First-principles data

With r2SCAN+rVV10, we obtain for triclinic Y<sub>7</sub>C<sub>2</sub>NI<sub>12</sub> (space group P-1, No. 2) an electrons per atom (filled shells, Y 4d) of 1.6, a band centre from the valence band top (filled shells, Y 4d) of -2.59 eV, an electrons per atom (filled shells, C 2p) of 3.1, a band centre from the valence band top (filled shells, C 2p) of -2.98 eV, an electrons per atom (filled shells, N 2p) of 4.1 and a band centre from the valence band top (filled shells, N 2p) of -2.69 eV.
With r2SCAN+rVV10, we obtain for orthorhombic KSe<sub>2</sub> (space group Cmc2<sub>1</sub>, No. 36) an energy of formation of -0.76 eV/atom.
Calculations on tetragonal Co<sub>3</sub>PdPt<sub>12</sub> (space group P4/mmm, No. 123) with r²SCAN yield a site moments (Pd) of 0.10 μB.
With r2SCAN with HSE06 band edges, we obtain for a substitutional Bi impurity at the Pb site in monoclinic NaPbB<sub>5</sub>O<sub>9</sub> (space group P2<sub>1</sub>/c, No. 14) (remark: further charges may be stable) a transition level above valence band (+1/0) of 3.97 eV, a transition level below conduction band (+1/0) of 1.98 eV, a transition level above valence band (0/-1) of 4.79 eV and a transition level below conduction band (0/-1) of 1.16 eV.
Calculations on tetragonal NiRh<sub>3</sub>Ga<sub>2</sub> (space group P4/mmm, No. 123) with r²SCAN yield an energy of formation of -0.49 eV/atom.
With r²SCAN, we obtain for hexagonal Zr<sub>6</sub>GaP<sub>2</sub> (space group P-62m, No. 189) a width of hyperbolic range of 0.00 eV and a mean interband ε2 from 800 to 2500 nm of 33.
With LDA, we obtain for a neutral Ta antisite on the Li site in cubic LiTaIrAl (space group F-43m, No. 216) (32-atom cell) (remark: doubtful) a net spin moment of the cell of 0.027 μB.
Calculations on Cd2GeSiAs4 (space group I-4) with r²SCAN yield a volume of 24.6 Å³/atom.
With derived from Boltzmann transport at a constant relaxation time (r2SCAN's bands fitted to HSE06's, with spin-orbit coupling), and from Boltzmann transport with scattering in proportion to the density of states (r2SCAN's bands fitted to HSE06's, with spin-orbit coupling), we obtain for La2BiO2 (space group Cmcm) (temperature: 300, bands: hse06) a Seebeck coefficient without doping at 300 K on which both models agree of 81 μV/K.
Calculations on holes in the valence band of rhombohedral Ba<sub>4</sub>SrTe<sub>5</sub> (space group R-3m, No. 166) with r2SCAN+SOC yield a Seebeck coefficient at 300 K (doping 1e+18 per cm³) of 478 μV/K, a Seebeck coefficient at 300 K (doping 1e+19 per cm³) of 283 μV/K, a Seebeck coefficient at 300 K (doping 1e+20 per cm³) of 105 μV/K and a Seebeck coefficient at 300 K (doping 1e+21 per cm³) of 38 μV/K.
With r2SCAN+rVV10, we obtain for amorphous Ge38As7Se55 (remark: a learned potential made the glass) a mean Born charge (As) of 0.45 e, a mean Born charge (Ge) of 2.22 e and a mean Born charge (Se) of -1.56 e.
Calculations on tetragonal YNbO<sub>4</sub> with r²SCAN yield a mean electron mass of 2.22 m_e.
With r²SCAN, we obtain for cubic GeP<sub>2</sub> (space group Pa-3, No. 205) (at 16 GPa) a volume of 15.5 Å³/atom.
With r2SCAN+SOC, we obtain for tetragonal Mn<sub>5</sub>Co<sub>4</sub>Ru (space group P4/mmm, No. 123) a spin magnetisation of 1.91 T.
With r²SCAN, we obtain for BaSbO3 (space group Fm-3m) a bulk modulus of 137 GPa.
With r²SCAN, we obtain for Ta5Nb4Rh2 (space group C2/m) a mean Bader charge (Ta) of 0.23 e, a mean Bader charge (Nb) of 0.38 e and a mean Bader charge (Rh) of -1.33 e.